When monoclinic KIrV2O8 [C2/m] is calculated with r²SCAN, the magnetic moment on the iridium atom is 0.80 μB.

When tetragonal NbMn3Pd12 [P4/mmm] is calculated with r²SCAN, the magnetic moment on the niobium atom is -0.07 μB.

When CoPt9Ga2 [P4/mmm] is calculated with r²SCAN, the magnetic moment on the cobalt atom is 2.41 μB.

When tetragonal Ni4IrPd3 [I4/mmm] is calculated with r²SCAN, the magnetic moment on the nickel atom is 0.99 μB and the magnetic moment on the iridium atom is 0.98 μB.

We ran r²SCAN on orthorhombic FeCo2 [Cmmm] and found that its magnetic moment on the iron atom is 2.95 μB.

When tetragonal Ti2RhCu [I4/mmm] is calculated with r²SCAN, the magnetic moment on the titanium atom is 0.13 μB and the magnetic moment on the rhodium atom is -0.05 μB.

When monoclinic Yb2SnNbO6 [C2/m] is calculated with r²SCAN, the magnetic moment on the ytterbium atom is 0.51 μB.

We ran r2SCAN+rVV10 on monoclinic KCuIrBr6 [C2] and found that its magnetic moment on the copper atom is 0.48 μB and its magnetic moment on the iridium atom is 0.08 μB.

When rhombohedral Y2Ti2Co15 [R-3m] is calculated with r²SCAN, the magnetic moment on the yttrium atom is -0.24 μB and the magnetic moment on the titanium atom is -0.75 μB.

When rhombohedral Ag2UBr6 [R-3] is calculated with r2SCAN+U, the magnetic moment on the uranium atom is 1.98 μB.

We ran r2SCAN+U+rVV10 on BaCuCo2Cl8 [P-1] and found that its magnetic moment on the copper atom is -0.56 μB and its magnetic moment on the cobalt atom is 2.55 μB.

When trigonal CsCrVCl6 [P312] is calculated with r2SCAN+U+rVV10, the magnetic moment on the chromium atom is 2.82 μB and the magnetic moment on the vanadium atom is 2.45 μB.

When tetragonal Ca2YMg3 [P4/mmm] is calculated with r²SCAN, the magnetic moment on the yttrium atom is 0.16 μB.

We ran r2SCAN+U on NiTcF6 [R-3] and found that its magnetic moment on the nickel atom is -1.74 μB, its magnetic moment on the technetium atom is 1.72 μB and its magnetic moment on the fluorine atom is 0.04 μB.

When Ag5CuBr8 [I-4] is calculated with r2SCAN+U+rVV10, the magnetic moment on the copper atom is 0.32 μB.

When trigonal SrCrNpO6 [P-31c] is calculated with r²SCAN, the magnetic moment on the chromium atom is 1.57 μB, the magnetic moment on the neptunium atom is 1.09 μB and the magnetic moment on the oxygen atom is -0.05 μB.

We ran r²SCAN on EuPO4 [P21/c] and found that its magnetic moment on the europium atom is 6.01 μB.

We ran r²SCAN on tetragonal Ni5PdPt4 [P4/mmm] and found that its magnetic moment on the palladium atom is 0.35 μB.

We ran r²SCAN on rhombohedral Sr2RuIrO6 [R-3] and found that its magnetic moment on the ruthenium atom is 1.33 μB, its magnetic moment on the iridium atom is 0.32 μB and its magnetic moment on the oxygen atom is 0.13 μB.

When trigonal CaNiIO6 [P312] is calculated with r²SCAN, the magnetic moment on the nickel atom is 0.85 μB.

When monoclinic ZnPaBr6 [C2/m] is calculated with r2SCAN+rVV10, the magnetic moment on the protactinium atom is 0.97 μB.

When monoclinic ZnMoF5 [P21/c] is calculated with r2SCAN+U, the magnetic moment on the molybdenum atom is 1.71 μB.

We ran r2SCAN+U+rVV10 on Pb3MnCl8 [C222] and found that its magnetic moment on the manganese atom is 4.50 μB.

When monoclinic Ag3Co2Br8 [C2/m] is calculated with r2SCAN+U+rVV10, the magnetic moment on the cobalt atom is 2.57 μB.

We ran r²SCAN on trigonal CaEuZn2Ge2 [P-3m1] and found that its magnetic moment on the europium atom is 6.83 μB.

We ran r²SCAN on tetragonal FePd2Cu [I4/mmm] and found that its magnetic moment on the iron atom is 3.46 μB, its magnetic moment on the palladium atom is 0.30 μB and its magnetic moment on the copper atom is 0.05 μB.

When tetragonal V5W4Fe [P4/mmm] is calculated with r²SCAN, the magnetic moment on the iron atom is 2.40 μB.

When trigonal CsNiGaF6 [P312] is calculated with r2SCAN+U, the magnetic moment on the nickel atom is 1.75 μB.

We ran r²SCAN on monoclinic SrPdNpS3 [P21/m] and found that its magnetic moment on the palladium atom is -0.03 μB and its magnetic moment on the neptunium atom is 3.30 μB.

When hexagonal Ca2MgIr3 [P63/mmc] is calculated with r²SCAN, the magnetic moment on the iridium atom is 0.17 μB.

We ran r²SCAN on tetragonal Mn7SnN2 [P4/mmm] and found that its magnetic moment on the nitrogen atom is -0.04 μB.

When rhombohedral CoNi2Pd [R3m] is calculated with r²SCAN, the magnetic moment on the cobalt atom is 2.09 μB and the magnetic moment on the palladium atom is 0.17 μB.